r2SCAN predicts that AlCuGaMg3Y3 (P-6) has a 4d-projected electron count per Y site in the occupied bands of 2.3, an occupied Y 4d band center relative to the Fermi level of -1.41 eV, a 3d-projected electron count per Cu site in the occupied bands of 9.8, an occupied Cu 3d band center relative to the Fermi level of -2.99 eV, a 4s-projected electron count per Ga site in the occupied bands of 1.3 and an occupied Ga 4s band center relative to the Fermi level of -6.12 eV.
LDA gives GeRu (Pm-3m) (remark: doubtful: differences from other cells or methods may come from unequal k-meshes, smearings or other settings) a mean coefficient of linear thermal expansion at room temperature of 8.922 ppm/°C and a macroscopic Grüneisen parameter at room temperature of 2.314.
r2SCAN predicts that Ge2LaPd (Cmcm) has an RMS Fermi speed of 0.68 ×10⁶ m/s, an electron–phonon coupling-weighted log-average phonon energy ħω_log of 12 meV, a coupling-weighted RMS phonon energy of 13 meV, an EPC constant λ × second moment of the phonon energy ⟨ω²⟩ of 88 meV², a phonon energy ħω where cumulative λ(ω) reaches λ/2 of 11 meV and an energy of the highest-frequency phonon mode of 29 meV.
TASK predicts that Al2MgSe4 (I422) has a directionally averaged hole effective mass (harmonic mean) of 0.773 mₑ.
r²SCAN+rVV10 gives P63mc AlN(10-10) on Pnma Ca2Sn(001), fit 3 an ideal work of separation (W_sep) of 1.53 J/m^2, a shortest nearest-neighbour distance across the interface of 2.29 Å and an interface dipole Δ of 0.203 eV.
r2SCAN gives Be2H8MgPu (P-3) a Be quadrupolar coupling magnitude of 0.084 MHz and a highest nuclear quadrupole resonance frequency of beryllium of 0.043 MHz.
When Tl4SnSe4 (P21/c) is measured, the density is 7.56 g/cm³ (monoclinic, calculated from X-ray cell, X-ray density). r²SCAN+rVV10 predicts that Tl4SnSe4 (P21/c) has an E_hull of 0.0 meV per atom, a cohesive energy per atom of 3.12 eV per atom, a crystal density of 7.54 g/cm^3 and a formation energy with SOC of -0.428 eV per atom.
r2SCAN gives La2Ni2Y (P4/mbm) a 3d-projected electron count per Ni site in the occupied bands of 8.9 and an occupied Ni 3d band center relative to the Fermi level of -1.77 eV.
r2SCAN gives FeNb14Ta (P4/mmm) an elastic stiffness constant C11 of 252 GPa, an elastic stiffness constant C12 of 133 GPa, an elastic stiffness constant C13 of 133 GPa, an elastic stiffness constant C33 of 252 GPa, an elastic stiffness constant C44 of 19.5 GPa and an elastic stiffness constant C66 of 18.3 GPa.
r²SCAN shifted to the HSE06 gap predicts that Ca3N6NpY2 (C2/m) has a refractive index along c* at a wavelength of 589 nm of 2.64, a refractive index along the b axis at 589 nm of 2.78 and a refractive index n along [100] at λ = 589 nm of 2.78.
HSE06 gives RbYMnSe3 (Cmcm) a calculated Eg^dir of 3.02 eV.
r²SCAN+rVV10 predicts that Ba5Hf4S13 (I4/mmm) has a magnetic moment per atom of 0.0 μB per atom.
r2SCAN predicts that Sc4SeS2 (R-3m) has a Re(ε) at 633 nm of -6.3 and an optical dielectric constant (imaginary part, 633 nm) of 9.1.
r2SCAN predicts that Mg5Pt6Cu (Immm) has an average Bader volume of Mg of 5.0 Å^3, an average Bader volume of Pt of 24.0 Å^3 and an average Bader volume of Cu of 11.6 Å^3.
r²SCAN with HSE06 band edges gives H at an interstitial site in O9Sr3W2 (C2/c) (in the growth that favours it most) a formation energy at the VBM for charge state +1 of -2.23 eV, a formation energy at the VBM for charge state 0 of 1.45 eV and a formation energy at the VBM for charge state -1 of 5.53 eV.
PBEsol predicts that C4CrHfNb2 (C2/m) has a cell volume per atom of 11 Å^3/atom.